Calculated properties

Within Boltzmann equation in PET-OMat, on a structure that the potential relaxed and DFT didn't, GdSbTe<sub>3</sub> in R3m, #160 (temperature: 300) (remark: without scattering by spins) is found to have a BTE-calculated LTC along the b axis at 300 K using a machine-learning force field (MLFF) of 2.60 W/m·K and a c-axis lattice thermal conductivity at 300 K from the Boltzmann transport equation with a machine-learned potential of 0.53 W/m·K.